Simulation summary

1. YAgSe2 [P2/m, no. 10]: r2SCAN E_form -1.43 eV per atom
2. sodium monophosphide (NaP) [P2_12_12_1, no. 19]: HSE06 E_form -0.44 eV per atom
3. Ti2FeIr2PdZnGa [I2_12_12_1, no. 24]: BLYP (remark: doubtful: it includes the strain energy of another functional's geometry) E_form -0.56 eV per atom
4. LiCrB2O4(OH)2 [C2/c]: r²SCAN+U E_form -2.17 eV per atom
5. CoAu5Ga2Bi2 [P3m1]: OFR2 (remark: doubtful: it includes the strain energy of another functional's geometry) E_form 0.05 eV per atom
6. Ag4Mg14InSbTe20 [I-4]: r²SCAN+rVV10 E_form -0.72 eV per atom
7. CmOCl [P4/nmm, no. 129]: r2SCAN E_form -3.27 eV per atom
8. TiNb2Sn [F-43m, no. 216]: vdW-DF3-opt2 (remark: doubtful: it includes the strain energy of another functional's geometry) E_form -0.16 eV per atom
9. AlHfTaO6 [P4_2nm, no. 102]: MACE-MPA-0+D3(BJ) (machine-learned potential) E_form -3.32 eV per atom
10. Au6TeSe6 [R-3m, no. 166]: PBEsol E_form 0.14 eV per atom
11. alpha-germanium(II) sulfide: rev-vdW-DF2 E_form -0.40 eV per atom; vs experimental value: formation enthalpy -69 kJ/mol (orthorhombic)
12. Mg4Te2SSe [Pmm2, no. 25]: PBEsol E_form -1.03 eV per atom
13. SnSi2 [Imma]: PBEsol E_form 0.25 eV per atom
14. La4SnPb3O4 [I4mm, no. 107]: rev-vdW-DF2 (remark: doubtful: it includes the strain energy of another functional's geometry) E_form -2.28 eV per atom
15. CsSrCu2Cl6 [P-1, no. 2]: r²SCAN+U+rVV10 E_form -1.66 eV per atom
16. NaAu3Ga4S8 [P1, no. 1]: r²SCANh E_form -0.70 eV per atom